First-principles data

C18H16Br2N4 (P2_1/c) by r2SCAN+rVV10 => mean Bader charge on carbon atoms 0.13 e, mean Bader charge on hydrogen atoms 0.07 e, mean Bader charge on nitrogen atoms -0.81 e, mean Bader charge on bromine atoms -0.09 e